Formula  Symmetry  Case  Functional  Result
In<sub>2</sub>TeSe  P3m1, no. 156  neutral selenium monovacancy (site 1 of 2), 32-atom supercell  PBEsol0  computed widest gap near the Fermi level 1.200 eV; computed gap between filled and empty levels 1.200 eV
Sc-Pd-Pt compound Sc<sub>5</sub>PdPt<sub>2</sub>  Pbam, no. 55  -  r2SCAN  interband ε2 (0.5 eV) 64; interband ε2 (0.75 eV) 40; interband ε2 (1 eV) 34; interband ε2 (1.25 eV) 30; interband ε2 (1.5 eV) 24; interband ε2 (2 eV) 14
YFe4B2  Cmmm  -  r2SCAN  states at the Fermi level per eV per atom of its element (Y 4d) 0.28; states at the Fermi level per eV per atom of its element (Fe 3d) 0.40; states at the Fermi level per eV per atom of its element (B 2p) 0.15
ErPtZn  Pnma  -  r2SCAN  states at Fermi level with spin-orbit coupling 0.44 per eV per atom
Fe<sub>2</sub>MnSi (iron manganese silicide)  P4/mmm, no. 123  -  r2SCAN  electrons per atom (filled shells, Fe 3d) 6.8; band centre from the Fermi level (filled shells, Fe 3d) -2.57 eV; electrons per atom (filled shells, Mn 3d) 5.9; band centre from the Fermi level (filled shells, Mn 3d) -2.26 eV; electrons per atom (filled shells, Si 3p) 3.2; band centre from the Fermi level (filled shells, Si 3p) -4.56 eV
(010) UTe₄Br₅ surface  P1̄  outermost layer Br, subsurface Br, Br and Br, from the bulk band edges  r2SCAN+rVV10  surface electron affinity 5.05 eV
Fe7Al2  P-3m1  at 10 GPa  PBEsol+SOC  density of states within about 0.2 eV of the Fermi level 0.948 states/eV per atom; largest spin moment on one atom 2.177 μB; largest orbital moment on one atom, in size 0.051 μB
GaAlSb<sub>2</sub> (gallium aluminum antimonide)  Pmn2<sub>1</sub>, no. 31  -  PBEsol  longitudinal speed of sound in a polycrystal 4.343 km/s; transverse speed of sound in a polycrystal 2.462 km/s; elastic Debye temperature 265.8 K
Cd<sub>x</sub>Mg<sub>1−x</sub>Se (x = 0.1875)/Cd<sub>x</sub>Mg<sub>1−x</sub>S (x = 0.8125) heterostructure (substrate: InP(001))  -  -  HSE06 + SOC  electron barrier from the first layer into the second -0.688 eV; hole barrier from the first layer into the second 0.109 eV; computed first layer's gap 3.01 eV; computed second layer's gap 2.43 eV
K2WO2F4  C2/m  -  r2SCAN  lowest optical phonon at the zone centre (negative if imaginary) 38.29 cm⁻¹; mean electronic relative permittivity 2.512; long-wavelength refractive index (mean over directions) 1.585
Ti<sub>5</sub>Pd<sub>4</sub>P<sub>4</sub> (titanium palladium phosphide)  I4/m, no. 87  -  r2SCAN  mean Bader charge (Ti) 1.33 e; mean Bader charge (Pd) -0.41 e; mean Bader charge (P) -1.26 e
Sr-Ca compound Sr<sub>3</sub>Ca<sub>5</sub>  R-3m, no. 166  neutral strontium monovacancy (next to 12 Sr), 32-atom supercell  HSE06  density of states within about 0.4 eV of the Fermi level 0.947 states/eV per atom
ScPdCuZn  F-43m  -  MACE-MPA-0 (machine-learned potential)  lowest optical phonon at the zone centre (negative if imaginary) 99.25 cm⁻¹
Hf<sub>2</sub>Te (hafnium telluride)  C2/m, no. 12  (20-1)-oriented surface, Te termination above Hf and Hf  r2SCAN  outer atoms move out from slab middle (Te) 0.30 Å
SrCaB<sub>10</sub>C<sub>4</sub>N<sub>4</sub>H<sub>6</sub>  Cm, no. 8  -  r2SCAN  magnetic moment 0.00 μB per atom
MgV<sub>4</sub>GaC<sub>2</sub> (magnesium vanadium gallium carbide)  P-6m2, no. 187  -  r2SCAN  permittivity at 633 nm (ε1) 3.6; permittivity at 633 nm (ε2) 21